DFT results

PET-OMat-S (machine-learned potential) run on Zn5Sc4Sr (P4/mmm) finished: conventional cell volume (10 atoms) = 205.6 Å³
PBEsol run on RuV3 (Cmcm) finished: cell volume V = 206.6 Å³, number of formula units Z = 4
r2SCAN run on Be2Ba3O5 (P2_1/c) finished: unit cell volume (20 atoms) = 331.4 Å³
r2SCAN+D3(BJ) run on Sc2Te2S (R-3m) finished: unit cell volume (hexagonal axes, Z = 3) = 388.6 Å³
r2SCAN+U run on USrF6 (Fm-3m) finished: cell volume V = 781.8 Å³, number of atoms in the cell = 32
HSE06+D3 run on AuCuCs2O2 (Imm2) finished: cell volume = 586.1 Å³, number of formula units Z = 4
CHGNet 0.3.0 (machine-learned potential) run on beta-YAl3 (R-3m) finished: cell volume V (hexagonal axes, 36 atoms) = 705.3 Å³
PBEsol run on CuLa2Si2 (C2/m) finished: unit cell volume = 437.9 Å³, number of formula units Z = 4
PET-MAD-S 1.6 (machine-learned potential) run on CdSrSi (P6_3/mmc) finished: unit-cell volume = 158.8 Å³, number of atoms in the cell = 6
r2SCAN run on HgSbI (Imma) finished: cell volume (12 atoms) = 417.0 Å³, volume per atom = 34.75 Å³
PBEsol run on BiAuOS (Cmme) finished: cell volume V = 287.2 Å³, number of formula units Z = 4
BEEF-vdW run on AgPd4Re (Pmmm) finished: unit-cell volume (Z = 1) = 94.64 Å³
r2SCAN run on ScBP2 (P-3m1) finished: cell volume V (8 atoms) = 121.0 Å³
PBEsol run on InY2CaS (P4/mmm) finished: cell volume = 135.9 Å³, number of atoms in the cell = 5
MACE-MPA-0 (machine-learned potential) run on Co2LiSbSe4 (I-42m) finished: unit cell volume (Z = 2) = 373.0 Å³, volume per atom = 23.31 Å³
PBE+D3(BJ) run on Bi2In2Cu (I4mm) finished: volume of the conventional unit cell (10 atoms) = 246.7 Å³
r2SCAN+rVV10 run on PbSrNa2Cl6 (R3) finished: unit cell volume (hexagonal axes) = 834.0 Å³, number of atoms in the cell = 30
PBEsol run on TlBi12O20 (I23) finished: conventional cell volume = 1048 Å³, number of atoms in the cell = 66
r2SCAN+rVV10 run on Nb2Ta2NaO6 (P4/mmm) finished: volume of the unit cell = 137.6 Å³, number of formula units Z = 1
PBE run on ordered LiTa0.5Nb0.5O3 (P4/m) finished: volume of the unit cell = 115.7 Å³, number of atoms in the cell = 10
r2SCAN+rVV10 run on NpSr2KBr8 (P2/m) finished: volume of the conventional unit cell (12 atoms) = 446.3 Å³
r2SCAN run on Sc4GeSe3 (I4/mmm) finished: unit cell volume = 328.6 Å³, number of atoms in the cell = 16
r2SCAN+rVV10 run on PuHg2CsCl8 (P-1) finished: unit-cell volume = 365.6 Å³, number of atoms in the cell = 12
r2SCAN run on NiZr2HfSi4 (Pm) finished: conventional cell volume = 133.0 Å³, number of atoms in the cell = 8
r2SCAN run on TiMnO4 (Pmn2_1) finished: volume of the conventional unit cell (12 atoms) = 117.6 Å³
rev-vdW-DF2 run on Sr4Se3 (R-3m) finished: unit cell volume (hexagonal axes) = 717.1 Å³, number of formula units Z = 3, volume per atom = 34.15 Å³
RPBE run on fcc Ni finished: unit-cell volume = 44.82 Å³, number of atoms in the cell = 4
PBE run on antiperovskite GaMn3C finished: conventional cell volume (5 atoms) = 55.14 Å³
PET-OMat-S (machine-learned potential) run on AlCuTi (P3m1) finished: conventional cell volume = 44.71 Å³, number of atoms in the cell = 3, volume per atom = 14.90 Å³
MACE-MPA-0 (machine-learned potential) run on PbSnSe2 (P4/mmm) finished: volume of the conventional unit cell = 115.9 Å³, number of atoms in the cell = 4
vdW-DF-cx run on ordered In0.5Ga0.5Se (P6_3mc) finished: unit-cell volume (8 atoms) = 214.5 Å³
PET-MAD-S 1.6 (machine-learned potential) run on Cd3BeS2Se2 (R3m) finished: unit-cell volume (hexagonal axes, Z = 3) = 578.0 Å³